Simulation summary

Cr2NiRh9 (space group P4/mmm)
functional: r2SCAN
resistivity times mean free path along worst axis: 7.47 ×10⁻¹⁶ Ω m²
spin polarisation of current: 26 %

Y2Ni5Cu5 (space group Pmmm)
functional: r2SCAN
states at the Fermi level per eV per atom of its element (Y 4d): 0.46
states at the Fermi level per eV per atom of its element (Ni 3d): 0.72
states at the Fermi level per eV per atom of its element (Cu 3d): 0.11

AcAuGa6 (space group P4/mmm)
functional: r2SCAN
resistivity times mean free path along worst axis: 37.5 ×10⁻¹⁶ Ω m²

Na2NiPdF8 (space group Cmmm)
functional: r2SCAN+U
magnetic moment: 0.2 μB per atom

KCN5O2 (space group Cc)
functional: HSE06+BSE
binding energy of the lowest direct exciton: 3.777 eV
energy of the lowest bright exciton: 2.794 eV

HfPb2SiO8 (space group I-4m2)
functional: RS-DDH
computed band gap: 2.6 eV

LiTeO2Cl (space group P21/m)
functional: r2SCAN + SOC
valence spin splitting: 0.00 meV
valence spin splitting coefficient α: 0.00 eV Å
conduction spin splitting: 0.00 meV
conduction spin splitting coefficient α: 0.00 eV Å

LaY2Co4Ga2 (space group C2/m)
functional: r2SCAN
elastic constant (C46): 9.4 GPa

CaLaAlSn (space group Amm2)
functional: PET-MAD-S 1.6 (machine-learned potential)
volume: 30 Å³ per atom

PbHg2SeTe2 (space group P3m1)
functional: HISS
computed band gap: 0.0 eV

FeSn2 (space group Fddd)
functional: r2SCAN
field gradient Vzz (Fe): -1.20 ×10²¹ V/m²
field gradient's asymmetry (Fe): 0.39

CaY4Sb4Te (space group I4/mmm)
functional: r2SCAN
volume: 30 Å³ per atom

La9In5S21 (space group R3)
functional: r2SCAN
mean Bader charge (La): 1.97 e
mean Bader charge (In): 1.34 e
mean Bader charge (S): -1.16 e

CdGaPS (space group R3m), Si on Ga's site, in the growth that favours it most
functional: r2SCAN with HSE06 band edges
formation energy with Fermi level at valence band top (charge +1): -1.05 eV
formation energy with Fermi level at valence band top (charge 0): 1.06 eV
formation energy with Fermi level at valence band top (charge -1): 3.89 eV

Sr2CoTaO6 (space group Fm-3m)
functional: PBEsol
median energy of the optical transitions: 5.498 eV

VAu (space group P4/nmm), at 4 GPa
functional: PBEsol+DMFT
largest lasting moment of a d shell in the paramagnet: 0.710 μB
largest instantaneous moment of a d shell: 2.046 μB
mass enhancement of the quasiparticles: 1.714

Ca2AmSbO6 (space group Pc)
functional: r2SCAN
nearest neighbours (Sb–O): 1.98 Å
nearest neighbours (Ca–O): 2.27 Å
nearest neighbours (Am–O): 2.31 Å

Ti8Co2CuC8 (space group Cmme)
functional: r2SCAN
magnetic moment: 0.0 μB per atom

Cs3La3PuO8 (space group R-3m)
functional: r2SCAN+U
formation energy: -3.0 eV per atom

ZnGaCr4S8 (space group F-43m)
functional: r2SCAN
states at the Fermi level: 0.35 per eV per atom

CoTi2Ge2 (100) surface (space group P4/mbm), 9.1 Å film
functional: PBEsol
work function: 4.0 eV

K4Mn3F10 (space group I4/mmm)
functional: r2SCAN+U
electron density of states mass: 0.54 m_e
effective density of conduction states at 300 K: 1e+19 per cm³
distance to the next conduction band of its spin: 0.54 eV
hole mass: 35 m_e
hole density of states mass: 16 m_e
effective density of valence states at 300 K: 1.6e+21 per cm³

Ba4B2N4O (space group Cmce), substitutional Ga on the B site (Ga_B), 1 in 8
functional: r2SCAN+rVV10
remark: doubtful: it includes the strain energy of another functional's geometry
substitution energy: 3.9 eV

Zr6Pd5Au (space group C2/m)
functional: r2SCAN
unscreened plasma energy of free electrons: 4.30 eV
least unscreened plasma energy over polarisations: 2.85 eV
lowest plasmon: 12.36 eV
plasmonic quality −ε1/ε2 at 633 nm: 0.65
sunlight absorbed by an opaque piece: 36 %
daylight through a 10 nm film: 37 %

chalcopyrite magnesium silicon phosphide, substitutional Sn on the Mg site (Sn_Mg), 1 in 10
functional: r2SCAN
lattice constant a: 5.790 Å
lattice constant c: 10.06 Å
mean distance from the doped site to its 4 nearest neighbours: 2.746 Å
change in volume per atom: 1.089 %

K4Au7Ge2 (space group R-3m)
functional: r2SCAN
elastic constant (C11): 58.5 GPa
elastic constant (C12): 34.3 GPa
elastic constant (C13): 41.3 GPa
elastic constant (C33): 78.7 GPa
elastic constant (C44): 16.6 GPa
elastic constant (C14): -6.3 GPa

K-phase YSiO2N (space group C2/c), C on O's site, site 8f at 0.16 0.48 0.7
functional: r2SCAN with HSE06 band edges
remark: By its imaginary polar vibration the perfect crystal would distort at 0 K, and these numbers are for the undistorted form
transition level above valence band (+4/+3): 1.40 eV
transition level below conduction band (+4/+3): 4.37 eV
transition level above valence band (+3/+2): 1.58 eV
transition level below conduction band (+3/+2): 4.19 eV
transition level above valence band (+2/+1): 2.29 eV
transition level below conduction band (+2/+1): 3.48 eV

La2PtPd2 (space group Immm), (010) surface, 13.3 Å film
functional: r2SCAN+SOC
remark: doubtful: it includes the strain energy of another functional's geometry
surface energy: 1.0 J/m²

TlTaS3 (space group Pnma)
functional: r2SCAN
rms displacement at 298 K (Tl, a): 0.207 Å
rms displacement at 298 K (Tl, b): 0.137 Å
rms displacement at 298 K (Tl, c): 0.221 Å
rms displacement at 298 K (Ta, a): 0.114 Å
rms displacement at 298 K (Ta, b): 0.113 Å
rms displacement at 298 K (Ta, c): 0.123 Å

K2InCr2HfSe8 (space group C2/m)
functional: r2SCAN
shear modulus: 15 GPa
Young's modulus: 38 GPa

V6ON5 (space group P-62m)
functional: PBEsol
computed band gap: 0.0 eV

SrHgCl6 (space group P-1)
functional: HSE06
computed band gap: 3.2 eV